Computed values

compound  space group  case  theory  remark  result
WAl2O6  P-31m, trigonal  (10-10) surface, terminated by AlO2 over WO2  DFT-r2SCAN  -  calculated gap at face 2.82 eV
C16H14CaO8  C2/c  -  r2SCAN+rVV10  -  gap slope with pressure -185 meV/GPa; calculated gap slope with log volume 2.52 eV; hydrostatic bulk modulus 13.6 GPa
PtRu2  I4/mmm, tetragonal  -  DFT-r2SCAN  -  states at the Fermi level per eV per atom of its element (Ru 4d) 0.91; states at the Fermi level per eV per atom of its element (Pt 5d) 0.44
Bi8Ag3Sr4  P-4m2, tetragonal  -  r2SCAN+rVV10  -  wavelength (dip in reflectance) 460 nm; reflectance (dip in reflectance) 21 %
Cs2Sb2O5  P1, triclinic  -  DFT-r2SCAN  -  formation energy -1.64 eV per atom
Au3Mg6Ba2  P-62m, hexagonal  -  DFT-r2SCAN  -  elastic constant (C11) 57.9 GPa; elastic constant (C12) 30.3 GPa; elastic constant (C13) 32.8 GPa; elastic constant (C33) 51.0 GPa; elastic constant (C44) 13.6 GPa
monoclinic HfO2  -  scandium–aluminum complex (ScHf–AlHf)  PBE0  the host may rearrange around Al_Hf–Sc_Hf(0)  transition level above valence band (0/-2) 1.95 eV
Bi2MoO6  Pca21  (100) surface, ending in O (out of 3 O) over 2 O (out of 3 O) and O  DFT-r2SCAN  -  surface energy 0.70 J/m²
Si0.47C0.53 glass (density 2.746 g/cm³)  -  -  r2SCAN+rVV10  a learned potential made the glass  harmonic heat capacity (100 K) 0.159 J/(g K); harmonic heat capacity (150 K) 0.333 J/(g K); harmonic heat capacity (200 K) 0.501 J/(g K); harmonic heat capacity (250 K) 0.644 J/(g K); harmonic heat capacity (300 K) 0.761 J/(g K); harmonic heat capacity (400 K) 0.925 J/(g K)
Bi2Pb6Se2S7  R-3m, rhombohedral  -  r2SCAN+rVV10  -  electrons per atom (filled shells, Pb 6s) 1.9; band centre from the valence band top (filled shells, Pb 6s) -7.35 eV; electrons per atom (filled shells, Pb 6p) 1.5; electrons per atom (filled shells, Bi 6s) 2.0; band centre from the valence band top (filled shells, Bi 6s) -10.58 eV; electrons per atom (filled shells, Bi 6p) 2.3
Zn11La3  Immm, orthorhombic  -  DFT-r2SCAN  -  resistivity times mean free path along worst axis 38.2 ×10⁻¹⁶ Ω m²
PdAg2Rb3F9  P-3m1, trigonal  -  DFT-r2SCAN  -  spin polarisation at Fermi level 100 %
GaPO4 (01−12) (berlinite structure)/Ag (111) interface  -  -  r2SCAN+rVV10 with HSE06 band edges  -  electron barrier 2.53 eV
Bi2Sr5Te2S6  P-3m1, trigonal  hole transport  r2SCAN+SOC  The undoped crystal's own electrons and holes change the coefficient by 10 μV/K or more up to 10¹⁸ per cm³ at 600 K and up to 10¹⁹ at 900 K, and the second set's often at heavier doping and lower temperature too. Those values, of which some even have their sign reversed, hang on the gap, and on giving electrons and holes the same relaxation time. r2SCAN usually makes a gap too narrow. HSE06 gives these bands a gap of 0.61 eV  Seebeck coefficient at 300 K (doping 1e+18 per cm³) 384 μV/K; Seebeck coefficient at 300 K (doping 1e+19 per cm³) 190 μV/K; Seebeck coefficient at 300 K (doping 1e+20 per cm³) 48 μV/K
CuPdY2  P2_1/m, monoclinic  -  DFT-r2SCAN  -  interband ε2 (0.5 eV) 51; interband ε2 (0.75 eV) 54; interband ε2 (1 eV) 35; interband ε2 (1.25 eV) 26; interband ε2 (1.5 eV) 20; interband ε2 (2 eV) 12
In5Ga2As7  R3m  -  DFT-PBEsol  without LO-TO splitting  highest zone-center phonon frequency 251 cm⁻¹